Calculated properties

1. TcRe<sub>2</sub>Si<sub>2</sub> (I4/mmm, tetragonal): linear response in r2SCAN electron-phonon coupling λ 0.38
2. wurtzite zinc(II) sulfide: LDA computed smallest direct gap 2.053 eV [measured: band gap = 3.91 eV (2H, 2 K, gap at Gamma)]